When a neutral Mg-on-Si antisite in a sheet of MgSnSi2O6 (30-atom cell) is calculated with r²SCAN, the thickness t measured between outermost atomic centres is 3.522 angstrom, the average outward displacement of the defect's nearest neighbors is 0.185 angstrom and the greatest distance moved by any host atom is 0.217 angstrom.